r2SCAN run on Eu6 F1 N1 Pb2 (space group Fm-3m) finished: unit-cell volume (Z = 4) = 1055 Å³, volume per atom = 26.38 Å³
r2SCAN run on WFe5Si2 (space group P-4m2) finished: volume of the conventional unit cell = 97.04 Å³, number of atoms in the cell = 8
MACE-MPA-0 (machine-learned potential) run on ZrTaAlC (space group P63mc) finished: unit cell volume (Z = 2) = 125.4 Å³
r2SCAN run on Ba1 La1 Zn10 (space group Pmmm) finished: unit-cell volume = 224.5 Å³, number of atoms in the cell = 12
optPBE-vdW run on S1 Te1 (space group P1) finished: unit cell volume (6 atoms) = 179.7 Å³
MACE-MPA-0 (machine-learned potential) run on Cs2ThBr3Cl2I (space group Fmm2) finished: unit cell volume (Z = 4) = 1580 Å³
r2SCAN run on TiCrMo2C2N2 (space group P-3m1) finished: unit cell volume = 155.3 Å³, number of formula units Z = 2
PET-OMat-S (machine-learned potential) run on Al2 Co2 Ga2 Mn1 (space group F222) finished: unit-cell volume (Z = 8) = 751.8 Å³, volume per atom = 13.42 Å³